Calculated properties

Ga2BaSe2Te2 in Cccm by HISS => cell volume 915.1 Å³, number of formula units Z 4, volume per atom 32.68 Å³
SnCu2O3 in Cmc21 by r²SCAN => unit-cell volume 333.1 Å³, number of atoms in the cell 24
α-PdTi by PET-OMat-S (machine-learned potential) => volume of the unit cell 62.79 Å³, number of atoms in the cell 4, volume per atom 15.70 Å³
NbTaP2 in Imm2 by PET-MAD-S 1.6 (machine-learned potential) => unit cell volume (8 atoms) 126.8 Å³
PtNiTe2 in P3m1 by r²SCAN+rVV10 => unit-cell volume (4 atoms) 89.64 Å³
AuRbSe2O8 in P-1 by r²SCAN => volume of the unit cell 194.0 Å³, number of atoms in the cell 12
GaAu2Ag4 in P-1 by r²SCAN => cell volume V (Z = 2) 240.7 Å³
Bi4Sb4S6Te3Se3 in Pm by PBE+D3(BJ) => volume of the unit cell 544.5 Å³, number of formula units Z 1
La2Ni4GaSn3 in P-4m2 by r²SCAN => unit cell volume 196.4 Å³, number of atoms in the cell 10, volume per atom 19.64 Å³
Sc2Zr2Fe2SiGe3 in Cm by HSE12s => unit cell volume 329.5 Å³, number of atoms in the cell 20
V2CoS6 in C2/m by rev-vdW-DF2 => unit-cell volume (Z = 2) 303.9 Å³
Ga2AlP3Ge3S3 in P31m by r²SCAN+D3(BJ) => unit-cell volume (12 atoms) 262.6 Å³
PtSn2S3Se3 in P3m1 by rev-vdW-DF2 => volume of the conventional unit cell 205.7 Å³, number of atoms in the cell 9
NbHfSe2Te2 in P-3m1 by r²SCAN+rVV10 => unit cell volume 157.2 Å³, number of atoms in the cell 6
SnCdAg2Te3Se in Cm by PBEsol => unit-cell volume 501.0 Å³, number of formula units Z 2
Au2LuLaO4 in C2/m by HSE06 => cell volume V (16 atoms) 280.6 Å³
AlTi in P-6m2 by LAK => unit cell volume 33.95 Å³, number of formula units Z 1
LiMgNiSb in F-43m by HSE06 => cell volume (16 atoms) 245.3 Å³
InPtRhLa in P-6m2 by r²SCAN => unit cell volume 172.2 Å³, number of formula units Z 2, volume per atom 21.52 Å³
Al4Ga4Mn4Sc in I4/mmm by PBE => cell volume V 388.4 Å³, number of atoms in the cell 26
KNa3Li2Sb2 in R-3m by r²SCAN+rVV10 => volume of the conventional unit cell (hexagonal axes, 24 atoms) 576.5 Å³
PrSb5O12 in R-3m by r²SCAN => cell volume V (hexagonal axes, Z = 3) 757.1 Å³
Ti4CoZn3 in P4/mmm by PBEsol => cell volume 114.6 Å³, number of formula units Z 1
BaSiF6 in Fm-3m by SevenNet-0 (machine-learned potential) => volume of the conventional unit cell 651.0 Å³, number of formula units Z 4, volume per atom 20.34 Å³
Rh2Co8Pt in C2/m by MACE-MPA-0 (machine-learned potential) => unit cell volume 267.7 Å³, number of formula units Z 2
C12H10S2 in P21/c by HSE06+D3 => unit cell volume (48 atoms) 547.7 Å³
MnCuOSe in P4/nmm by r²SCAN+rVV10 => unit cell volume 136.1 Å³, number of atoms in the cell 8
Ti15PbO32 in P-4m2 by r²SCANh => cell volume 555.8 Å³, number of formula units Z 1, volume per atom 11.58 Å³
La6P3SeS2 in C2/m by r²SCAN+rVV10 => volume of the conventional unit cell 646.8 Å³, number of formula units Z 2
BiZnCu6 in P-6m2 by SevenNet-l3i5 (machine-learned potential) => unit cell volume (Z = 1) 114.8 Å³, volume per atom 14.34 Å³
Zn2InZr in P4/mmm by HSE06 => unit cell volume 73.47 Å³, number of formula units Z 1, volume per atom 18.37 Å³
zinc-blende CdSe in F-43m by r²SCAN => conventional cell volume (8 atoms) 231.8 Å³, volume per atom 28.98 Å³